Cs4Ca3I10 (I4/mmm)
functional: an estimate of Ce³⁺'s light (r2SCAN+U ΔSCF and a learned potential's force constants, scaled to measurement)
estimated E_em (Ce³⁺, 5d→4f): 2.96 eV